Simulation summary

Compound  Symmetry  Functional  Result
ordered Sc2Hf2.5Zr0.5Co2  No. 1  PET-OMat-S (machine-learned potential)  unit cell volume 270.3 Å³; number of atoms in the cell 14
Ag2MgSiSe3S  Pc  r2SCAN  unit cell volume (Z = 2) 388.5 Å³
A15 triniobium germanide  -  r2SCAN  unit cell volume (Z = 2) 136.1 Å³
BaO9Sr2Ti3  No. 123  r2SCAN  conventional cell volume 183.0 Å³; number of atoms in the cell 15; volume per atom 12.20 Å³
O5TaV  No. 12  PET-OMat-S (machine-learned potential)  unit cell volume 472.4 Å³; number of atoms in the cell 28; volume per atom 16.87 Å³
CoF6NiRb  No. 74  PBE+U  unit-cell volume (36 atoms) 548.6 Å³; volume per atom 15.24 Å³
Hf2MnMoN2  No. 51  r2SCAN  unit cell volume 152.4 Å³; number of atoms in the cell 12; volume per atom 12.70 Å³
ferric antimonate  No. 109  HSE06  volume of the conventional unit cell (Z = 4) 263.8 Å³
AgInSTe  No. 24  SevenNet-0 (machine-learned potential)  cell volume 481.3 Å³; number of formula units Z 4
ordered Ta0.25Nb0.75N  No. 47  PBE  unit cell volume 86.05 Å³; number of atoms in the cell 8
Rb2NbBr2I4  I4/mmm  PBEsol  unit cell volume (18 atoms) 665.8 Å³
BaPdPt2Si2  No. 164  r2SCAN  unit cell volume 118.1 Å³; number of formula units Z 1
ordered Zn0.75Hg0.25S0.75Se0.25  No. 6  PBEsol  unit cell volume 170.8 Å³; number of atoms in the cell 8
TaPd3  Fmmm  PBEsol  conventional cell volume 238.9 Å³; number of atoms in the cell 16
H6PdPt  No. 148  r2SCAN+rVV10+SOC  unit cell volume (hexagonal axes) 197.2 Å³; number of atoms in the cell 24; volume per atom 8.218 Å³
zinc-blende SiSn  -  GFN1-xTB (tight binding)  unit cell volume 219.5 Å³; number of formula units Z 4
CaGe2Mg2  No. 139  r2SCAN  unit cell volume (Z = 2) 220.9 Å³
H3ILiN  No. 4  rev-vdW-DF2  unit cell volume 191.3 Å³; number of formula units Z 2
BaSrHfNbO6  P4/nmm  MACE-MPA-0 (machine-learned potential)  volume of the unit cell (20 atoms) 285.7 Å³
C4Ta4Zr  No. 87  r2SCAN  unit cell volume 228.0 Å³; number of formula units Z 2; volume per atom 12.67 Å³
MoCl3·H2O  No. 2  PBE  unit cell volume 283.1 Å³; number of atoms in the cell 14
α-sodium vanadium trioxide  No. 15  r2SCANh  unit-cell volume (40 atoms) 550.8 Å³
ordered Ba0.5Sr0.5Mg2AuAg  No. 38  r2SCAN  unit cell volume 501.1 Å³; number of atoms in the cell 20; volume per atom 25.06 Å³
Li2OS2Sn  No. 1  MACE-MPA-0+D3(BJ) (machine-learned potential)  volume of the unit cell (Z = 2) 214.1 Å³; volume per atom 17.84 Å³